Computed values

When Ba2AgZn3 [Fmmm] is calculated with r²SCAN, the ρλ along the worst axis is 19.2 ×10⁻¹⁶ Ω m².
We ran r²SCAN on Mn2Pd3 [I4/mmm] and found that its ρ is 9.65 g/cc, its E_compound − E_competing phases is 18 meV/atom, its cohesive energy is 4.23 eV/atom and its density of states at the Fermi level is 0.28 per eV per atom.
We ran rVV10 on Sn3TaTeSe7 [Pm] and found that its Sn-site bond length averaged over the 6 nearest neighbours is 2.850 Å.
We ran r²SCAN on Sc5N4 [R-3m] and found that its ratio of absorption cross-section to particle volume for a small sphere suspended in water at wavelengths of 400 to 700 nm is 17 μm²/μm³ and its ratio of absorption cross-section to particle volume for a small sphere suspended in water at wavelengths of 700 to 1350 nm is 13 μm²/μm³.
We ran r²SCAN on Sc2MoRu3 [Cmmm] and found that its C11 is 303 GPa, its C12 is 149 GPa, its C13 is 94.3 GPa, its C22 is 309 GPa, its C23 is 127 GPa and its C33 is 338 GPa.
When Sc5RuAl2 [Pbam] is calculated with r²SCAN, the average QTAIM atomic volume of Sc is 13.0 Å^3, the average QTAIM atomic volume of Ru is 34.2 Å^3 and the average QTAIM atomic volume of Al is 30.7 Å^3.
We ran r²SCAN+rVV10 on the (110) facet of Hg2CdTe3 [Cc] (outermost layer Hg, subsurface Te, Hg, Te and Cd and, on the other side, outermost layer Te, subsurface Hg, Te, Hg, Te and Cd) and found that its average surface energy is 0.37 J/m^2 and its isotropic part of the mean tensile surface stress is 0.1 N/m.
We ran r²SCAN+rVV10 on Pnnm FeSe2(101) on P4_2/mnm GeO2(110) and found that its interface separation energy is 0.411 J/m^2, its shortest nearest-neighbor distance across the interface is 2.29 Å and its interfacial dipole is -0.610 eV.
We ran r²SCAN on RbSrPO4 [Pnma] and found that its energy spacing of the two uppermost valence bands is 0.00 eV.
When Pbcn BiVO4(010) on P-3m1 La2O3(01-11) is calculated with r²SCAN+rVV10 with HSE06 band edges, the valence band offset of BiVO4 with respect to La2O3 is -0.65 eV and the conduction band offset of BiVO4 with respect to La2O3 is -2.38 eV.
We ran r²SCAN on the (01-11) facet of Cs2HfF6 [P-3m1] (outermost layer 2 F, subsurface F) and found that its change in distance of the outermost F atoms from the slab midplane on relaxation is -0.09 Å.
When Ba6Pt2As [C2/m] is calculated with r²SCAN+rVV10, the free-carrier plasma frequency is 1.51 eV, the Fermi velocity v_F (rms) is 2.99 ×10⁵ m/s, the product of resistivity and mean free path is 67.9 ×10⁻¹⁶ Ω m², the minimum plasma frequency is 1.33 eV, the highest plasma frequency ω_p in any direction is 1.61 eV and the resistivity–mean free path product along the best axis is 61.4 ×10⁻¹⁶ Ω m².
When Ba3Mg4 [I4/mmm] is calculated with r²SCAN, the formation enthalpy is 0.01 eV/atom.
We ran r²SCAN on CaPdPt2 [R-3m] and found that its unscreened Drude plasma frequency ħω_p is 3.67 eV, its smallest principal value of unscreened ħω_p is 1.95 eV, its lowest-energy plasmon is 9.43 eV, its negative of the ratio of the real to the imaginary part of the permittivity at 633 nm is 0.45, its fraction of incident sunlight absorbed by an opaque specimen is 35 % and its visible light transmittance of a 10 nm film is 23 %.
When K3AgNi2F9 [C2/m] is calculated with HSE06, the theoretical bandgap is 2.01 eV.
We ran r²SCAN on Ca2RhAs2 [C2/m] and found that its volume per atom is 21.5 A^3/atom.